First-principles data

We ran r2SCAN meta-GGA on Cu5(SeO3)4Cl2 (space group P21/c) and found that its elastic shear modulus is 19.9 GPa, its modulus of elasticity in tension is 50.7 GPa, its Poisson ratio (ν) is 0.28, its theoretical density is 4.33 g/cm³, its B is 34.9 GPa and its Ranganathan–Ostoja-Starzewski anisotropy index is 0.95.

We ran r2SCAN meta-GGA on CaFe2SiC (space group Cmcm) and found that its stiffness coefficient c44 is 58.0 GPa, its stiffness coefficient c55 is 107 GPa and its stiffness coefficient c66 is 78.1 GPa.

When a random alloy of Ta0.75Mn0.25B2 (space group P6/mmm) is calculated with r2SCAN meta-GGA, the volume per atom is 9.0 Å³ per atom.

We ran r2SCAN meta-GGA on CaSn4 (space group Imma) and found that its calculated band-gap energy (incl. SOC) is 0.00 eV.

When Ga2BNAs2 (space group P3m1) is calculated with vdW-DF2, the N(E) within ~0.4 eV of EF is 0.126 states/eV per atom.

When Ga₃Rh₄Mn (space group R-3m) is calculated with r2SCAN meta-GGA, the volume dependence of the magnetic moment, ∂ln m/∂ln V is 0.24 and the B is 205 GPa.

When PaSrNa₂S₄ (space group I-4m2) is calculated with r2SCAN+rVV10, the magnitude of the spin contribution to the protactinium magnetic moment in the presence of SOC is 0.81 μ_B.

We ran r2SCAN+U on CrGaCoO₄ (space group P4₁22) (T/K = 600) and found that its single-grain lattice thermal conductivity κl (a axis, 100 nm grain) is 5.9 W/mK, its lattice contribution to the thermal conductivity along b within one grain of size 100 nm is 5.9 W/mK and its phonon thermal conductivity in the c direction inside one 100 nm grain is 6.5 W/mK.

When a neutral Sc vacancy in Ba5ScTi4O15 (space group Cm) (Sc-rich) is calculated with r2SCAN meta-GGA, the formation energy before geometry optimization is 14.90 eV.

We ran DFT (PBEsol) on Zn₂Cd₂CaSe₅ (space group R3m) and found that its frequency of the lowest Γ-point optical mode (negative values denote imaginary frequencies) is 11.69 cm⁻¹.

We ran r2SCAN+rVV10 on rhombohedral Pt₂Te₃ (0001)/cubic RuGe (100) and found that its shortest distance across the interface is 2.52 Å and its interface dipole (ID) is 0.00 eV.

We ran HSE12s on Hg substituting for Ag in AgCu2SbSe4 (space group I-42m) (1 in 4) and found that its N(E) within ~0.4 eV of EF is 0.176 states/eV per atom.

We ran r2SCAN+rVV10 with HSE06 band edges on cubic AlSb (110) on top of cubic Mg₃NF₃ (100) and found that its VBO (AlSb relative to Mg₃NF₃) is 3.09 eV and its CBO (AlSb relative to Mg₃NF₃) is -0.833 eV.

When Fe2IrPd (space group Pmmm) is calculated with r2SCAN meta-GGA, the net spin moment is 0.00 μB/atom.

We ran r2SCAN meta-GGA on Sr2CoPtN (space group P4/mmm) and found that its volume dependence of the magnetic moment, ∂ln m/∂ln V is 0.75 and its B is 75.2 GPa.

We ran r2SCAN shifted to the HSE06 gap+SOC on BiBaIO₆ (space group P312) and found that its threshold energy for direct absorption of 1 per micrometer is 3.86 eV, its calculated energy difference ΔE (absorption onset minus band gap) is 0.05 eV, its threshold energy for direct absorption of 10 per micrometer is 4.11 eV, its coefficient of direct absorption for 589 nm light is 0.00 per μm and its ideal PCE at 0.5 μm absorber thickness (direct transitions only) is 0.1 %.